Simulation summary

| formula | space group | method | remark | result |
|---|---|---|---|---|
| YbSnWO6 | P4mm | SevenNet-l3i5 (machine-learned potential) | - | cell volume V (Z = 1) 124.6 Å³ |
| K2Ca3Rh9P7 | P-6 | r²SCAN+rVV10 | - | cell volume V 375.5 Å³; number of atoms in the cell 21 |
| Ni2B | I4/mcm | mBEEF | - | cell volume V (12 atoms) 101.4 Å³ |
| D022 TiAl3 | I4/mmm | EAM (force field) | doubtful: it relaxed to a cell whose proportions differ from the given one's by over 8% | cell volume V 136.6 Å³; number of formula units Z 2; volume per atom 17.08 Å³ |
| Sc3O | R-3c | DFT (r2SCAN) | - | cell volume V (hexagonal axes, 24 atoms) 429.4 Å³; volume per atom 17.89 Å³ |
| MgRh2Bi | Fm-3m | DFT (r2SCAN) | - | cell volume V (16 atoms) 270.6 Å³ |
| Ta2NbSi6 | C222 | PET-OMAD-S (machine-learned potential) | - | cell volume V (18 atoms) 258.0 Å³ |
| PtTa2Se6 | C2/m | rVV10 | - | cell volume V (18 atoms) 415.0 Å³ |
| PtPdS4 | C2/m | r²SCAN+D3(BJ) | - | cell volume V (12 atoms) 217.3 Å³ |
| Si3Br2Cl5 | P-1 | r²SCAN+D4 | - | cell volume V (20 atoms) 561.4 Å³ |
| Hf3GeO8 | Pmmm | PET-OMat-S (machine-learned potential) | - | cell volume V 144.7 Å³; number of formula units Z 1; volume per atom 12.05 Å³ |
| SrIn2Ge6As2 | P-3m1 | DFT (r2SCAN) | - | cell volume V (Z = 1) 278.6 Å³; volume per atom 25.33 Å³ |